crystal, symmetry, functional, magnetic moment [μB per formula unit]
CaTiPd6, P4/mmm, DFT (r2SCAN), 0.00
Rb₂CrO₄, Fddd, r2SCAN+U, 0.00
spinel ZnAl₂S₄, -, r2SCAN+rVV10, 0.00
CuBTe2, I-42d, r2SCANh, 0.00